r2SCANh run on barium tin tungsten oxide Ba2SnWO6 (R3, no. 146) finished: magnetic moment = 0.00 μB/formula unit